Calculated properties

[PET-MAD-S 1.6 (machine-learned potential)] In2GaSb3 (Imm2): unit cell volume = 394.4 Å³, number of formula units Z = 2
[SevenNet-0 (machine-learned potential)] AgIn2 (I4/mmm): unit cell volume = 138.9 Å³, number of atoms in the cell = 6, volume per atom = 23.14 Å³